Simulation summary

## SrAgSi [I-4m2]
DFT (r2SCAN) results
energy above hull: 88 meV/atom
cohesive energy: 3.47 eV/atom
states at Fermi level: 0.74 per eV per atom
unenhanced Sommerfeld coefficient: 5.22 mJ/(mol K²)
density: 4.92 g/cm³

## tetragonal TiPd9Cu2 [No. 123]
DFT (r2SCAN) results
energy above hull: 35 meV/atom
cohesive energy: 4.38 eV/atom
states at Fermi level: 0.87 per eV per atom
unenhanced Sommerfeld coefficient: 24.6 mJ/(mol K²)
density: 10.9 g/cm³

## Sr3Rh2P [R-3c]
DFT (r2SCAN) results
energy above hull: 17 meV/atom
cohesive energy: 3.94 eV/atom
states at Fermi level: 0.50 per eV per atom
unenhanced Sommerfeld coefficient: 7.02 mJ/(mol K²)
density: 5.17 g/cm³

## hexagonal Y2RhSi3 [No. 191]
DFT (r2SCAN) results
energy above hull: 0.0 meV/atom
cohesive energy: 5.61 eV/atom
states at Fermi level: 0.41 per eV per atom
unenhanced Sommerfeld coefficient: 5.88 mJ/(mol K²)
density: 5.27 g/cm³